Simulation summary

## CaAl2Si2-type BaMg₂As₂
PBE results
volume of the conventional unit cell: 136.9 Å³
number of formula units Z: 1
volume per atom: 27.39 Å³

## ScRhSe (F-43m)
r²SCAN results
unit cell volume (12 atoms): 221.4 Å³
volume per atom: 18.45 Å³

## HfTe (P-6m2)
PET-OMat-S (machine-learned potential) results
unit-cell volume (Z = 1): 47.25 Å³

## Ag₂PdSn (Pmmn)
LDA results
volume of the unit cell (Z = 2): 132.3 Å³

## CdZn₂Se₂Te (Cmc2₁)
PBEsol results
conventional cell volume: 620.4 Å³
number of atoms in the cell: 24

## UAgSb₂ (P4/nmm)
PET-OMat-S (machine-learned potential) results
unit cell volume: 195.7 Å³
number of formula units Z: 2

## Nb₂Ru₅ (R-3m)
r²SCAN results
unit cell volume (hexagonal axes): 310.8 Å³
number of formula units Z: 3

## SrMgSnZrO₆ (I-4)
PBEsol results
cell volume V: 252.2 Å³
number of atoms in the cell: 20
volume per atom: 12.61 Å³

## ordered Sn₀.₂₅Ge₁.₇₅C (P3m1)
BLYP results
unit cell volume: 209.5 Å³
number of atoms in the cell: 12

## Ba₃HfTiSnO₉ (P3m1)
BLYP results
volume of the conventional unit cell (15 atoms): 221.5 Å³
volume per atom: 14.77 Å³

## Ca₆ZrS₈ (Fm-3m)
PET-OMat-S (machine-learned potential) results
unit cell volume (60 atoms): 1463 Å³

## sulvanite-type Cu₃NbS₄
r²SCAN results
conventional cell volume (8 atoms): 164.9 Å³
volume per atom: 20.61 Å³

## Ba₃InO₄Cl (P-43m)
r²SCAN results
volume of the conventional unit cell: 203.2 Å³
number of formula units Z: 1

## AgPt₅ (P4/mmm)
HSE06 results
volume of the unit cell (6 atoms): 92.91 Å³

## La2NiCu3 (Pmm2)
r2SCAN+rVV10 results
conventional cell volume: 119.4 Å³
number of formula units Z: 1

## ordered Zr₁.₅Ti₁.₅Te₂ (Amm2)
r2SCAN+D3(BJ) results
conventional cell volume (20 atoms): 472.5 Å³

## Ag5Zn3 (Cmmm)
MACE-MPA-0 (machine-learned potential) results
unit cell volume (Z = 2): 266.8 Å³

## TiSiO₄ (Cmmm)
r²SCAN results
volume of the conventional unit cell (12 atoms): 109.4 Å³

## SnGeSi₂O₈ (P1)
BLYP results
unit-cell volume (12 atoms): 193.0 Å³
volume per atom: 16.08 Å³

## Pb₂ZnSe₂Te (Immm)
LDA results
conventional cell volume: 312.0 Å³
number of formula units Z: 2

## BaPdO₃ (R-3)
PBEsol results
unit cell volume (hexagonal axes): 452.6 Å³
number of atoms in the cell: 30
volume per atom: 15.09 Å³

## B2 PdMn (Pm-3m)
r²SCAN results
remark: not the ground state
cell volume: 30.09 Å³
number of formula units Z: 1

## HoFe₈Pb₃ (C2/c)
PBE results
unit cell volume (48 atoms): 799.7 Å³
volume per atom: 16.66 Å³

## Tl3CeBr6 (P21/c)
r2SCAN+U results
unit cell volume (20 atoms): 752.8 Å³
volume per atom: 37.64 Å³

## NiAg₄ (Immm)
PBEsol results
conventional cell volume: 153.8 Å³
number of atoms in the cell: 10

## HfPdSi (Pnma)
PBEsol results
volume of the conventional unit cell: 188.8 Å³
number of atoms in the cell: 12

## W₂Ta₃Ni (P4/mmm)
r²SCAN results
unit cell volume (Z = 1): 96.02 Å³

## Ca8MnFe2N8 (C2/m)
r²SCAN results
unit cell volume (38 atoms): 606.5 Å³
volume per atom: 15.96 Å³

## Pb3Nb2O8 (R-3m)
MACE-MPA-0 (machine-learned potential) results
unit cell volume (hexagonal axes): 663.4 Å³
number of formula units Z: 3

## Hf2SnO5 (Pca21)
r2SCAN+rVV10 results
conventional cell volume (Z = 8): 823.0 Å³

## BaB₆ (Pm-3m)
r2SCAN+D3 results
unit cell volume: 76.93 Å³
number of formula units Z: 1
volume per atom: 10.99 Å³

## Lu₇InTa₈O₃₂ (C2)
r2SCANh results
unit cell volume: 1168 Å³
number of formula units Z: 2